Calculations on rhombohedral AlGa4InAs6 in R3 with GGA-PBEsol yield a conventional cell volume (hexagonal axes, Z = 3) of 846.8 Å³. Calculations on tetragonal GaZn2Hf5 in I4/mmm with r²SCAN yield a unit cell volume (16 atoms) of 301.1 Å³. With GGA-PBEsol, we obtain for cubic HfSr6O8 in Fm-3m a volume of the unit cell of 1023 Å³ and a number of atoms in the cell of 60. Calculations on tetragonal Cu3AgRh2 in P4/mmm with r²SCAN yield a cell volume of 79.95 Å³ and a number of formula units Z of 1. With r²SCAN+rVV10, we obtain for rhombohedral UON in R-3m a cell volume V (hexagonal axes) of 226.4 Å³ and a number of formula units Z of 6. Calculations on triclinic RuSn5Cd6Cu11SiTe18Se6 in P1 with r²SCAN+rVV10 yield a unit cell volume (48 atoms) of 1346 Å³. With r²SCAN, we obtain for orthorhombic magnesium metaborate in Pbcn a unit cell volume of 271.3 Å³ and a number of atoms in the cell of 28. With r²SCAN, we obtain for Mg2Pt2Zn3 in C2/m a unit cell volume of 210.8 Å³ and a number of atoms in the cell of 14. Calculations on orthorhombic In2Au2Y in Pmmn with r²SCAN yield a unit cell volume (10 atoms) of 233.0 Å³. With r²SCAN+rVV10, we obtain for monoclinic SnTl2S3 in C2/m a volume of the conventional unit cell of 628.1 Å³ and a number of formula units Z of 4. Calculations on orthorhombic PdHfSi in Pnma with GGA-PBEsol yield a unit cell volume of 190.3 Å³ and a number of formula units Z of 4. With r²SCAN+D4, we obtain for NbI2Br3 in C2/m a unit cell volume of 846.0 Å³ and a number of atoms in the cell of 24. With GGA-PBE, we obtain for hexagonal AuMnP in P-62m a unit cell volume of 148.1 Å³ and a number of atoms in the cell of 9. With revPBE, we obtain for trigonal SiGe in P-3m1 a unit cell volume of 89.61 Å³ and a number of formula units Z of 2. With r²SCAN+rVV10, we obtain for trigonal Cd3Tl2Se4 in P-3m1 a conventional cell volume (18 atoms) of 519.3 Å³. With WC, we obtain for K3SF in Pm-3m a cell volume V of 124.5 Å³, a number of formula units Z of 1 and a volume per atom of 24.91 Å³.